First-principles data

With r²SCAN with HSE06 band edges, we obtain for Ni substituting for Ga in tetragonal AgCd2GaS4 [I-42m, No. 121] (at the chemical potential limit most favorable to the defect) (remark: further charges may be stable) a ΔEf(q = +3) with the Fermi energy at the VBM of 1.29 eV, a ΔEf(q = +2) with the Fermi energy at the VBM of 1.64 eV, a ΔEf(q = +1) with the Fermi energy at the VBM of 1.12 eV, a ΔEf(q = 0) with the Fermi energy at the VBM of 0.93 eV, a ΔEf(q = -1) with the Fermi energy at the VBM of 2.06 eV and a ΔEf(q = -2) with the Fermi energy at the VBM of 4.86 eV.
Calculations on antisite O on the Br sublattice in tetragonal praseodymium oxybromide [P4/nmm, No. 129] (at the chemical potential limit most favorable to the defect) with r²SCAN+rVV10 with HSE06 band edges yield a ΔEf(q = 0) with the Fermi energy at the VBM of 1.93 eV and a ΔEf(q = -1) with the Fermi energy at the VBM of 4.00 eV.